First-principles data

When BN2Sc in Aem2 is calculated with rev-vdW-DF2, the unit cell volume is 154.8 Å³ and the number of formula units Z is 4.
When HInO2 in R3m is calculated with MACE-MPA-0 (machine-learned potential), the unit cell volume (hexagonal axes) is 139.4 Å³, the number of atoms in the cell is 12 and the volume per atom is 11.62 Å³.
When I6PbTi in P-31c is calculated with r2SCAN+rVV10, the unit cell volume is 638.1 Å³, the number of atoms in the cell is 16 and the volume per atom is 39.88 Å³.
We ran PBEsol on Ca3RhSn3 in C2/m and found that its unit cell volume is 728.5 Å³ and its number of formula units Z is 4.